Crystal  Space group  Method  Hull distance [meV atom⁻¹]  Cohesive energy E$_c$ [eV per atom]  ρ [g/cm³]  ΔH$_f$ (incl. SOC) [eV per atom]
cubic AlAuTi  F$\bar{4}$3m, #216  DFT (r2SCAN)  42  4.41  8.08  -0.564